{"compound": "Pd7SnTe2", "space_group": "I4/mmm", "method": "r²SCAN", "avg. Bader charge (Pd) [e]": -0.19, "avg. Bader charge (Sn) [e]": 0.84, "avg. Bader charge (Te) [e]": 0.23}